CsRb2MnH6 in Fm-3m | r²SCAN | cohesive energy 2.11 eV/atom | density 3.43 g/cm³
Ba6RhP in R-3 | r²SCAN | cohesive energy 3.06 eV/atom | density 3.95 g/cm³
Rb2Pu3MoO12 in C2 | r²SCAN | cohesive energy 5.39 eV/atom | density 6.10 g/cm³ | formation energy with spin-orbit coupling -2.627 eV/atom
Y3P in Pnma | r²SCAN+rVV10 | cohesive energy 5.03 eV/atom | density 4.69 g/cm³